1. LiHoSe2 (R-3m): DFT-r2SCAN (remark: 4f moments left out) net moment per formula unit 0.00 μB
2. Au4Sn5Bi (Immm): DFT-r2SCAN total magnetic moment 0.00 μB per formula unit
3. copper(II) tungstate (P2_1/c): N12 (remark: not the ground state) magnetic moment 0.92 μB per formula unit
4. Ti2NbAlB4 (Pmm2): DFT-PBE total spin moment 0.00 μB/formula unit
5. Sc2TiMnSi2 (P-4m2): MS0 (remark: doubtful) magnetic moment 0.96 μB per formula unit
6. AuCrS2 (R-3m): DFT-r2SCAN total magnetic moment 0.00 μB per formula unit
7. gallium(I) selenide (R-3): r2SCAN+rVV10 net magnetic moment 0.00 μB/formula unit
8. LiVSiO5 (C2): r2SCAN+U magnetic moment per formula unit 0.00 μB